Simulation summary

trigonal LaSc3(BO3)4 by r2SCAN → total magnetic moment 0.00 μB/formula unit
orthorhombic Tl2Cu2SnTe4 (Ibam) by r2SCAN+rVV10 → magnetic moment per formula unit 0.00 μB